Simulation summary

Formula	Space group	Method	B0 [GPa]	observed
YScPd₄Zn₂	R3̄m, no. 166	r²SCAN	104	-
MnRhIr₄	C2/m, no. 12	r²SCAN	300	-
Na3AuSe2	R-3c	GGA-PBEsol	26	-
SrNiF4	Cmc21	r²SCAN+U	77	-
BeCN₂	I4̄m2, no. 119	GGA-PBEsol	122	-
Sm₂GeO₅	Pnma, no. 62	r²SCAN	146	-
gray As	R3̄m, no. 166	r²SCAN+rVV10	43	bulk modulus = 63.1 GPa (298 K)
Bi₃Sb₂Te₂	C2/m, no. 12	r²SCAN+rVV10	33	-
La₂MnVS₆	P2₁/c, no. 14	r²SCAN	79	-
HfTi₃Al₃	P6₃/m, no. 176	r²SCAN	120	-
Na3Li(SO4)2·6H2O	R3c	r²SCAN0	34	-
Co(PO₂Cl₂)Cl·H₂O	P2₁/c, no. 14	r²SCAN+U+rVV10	21	-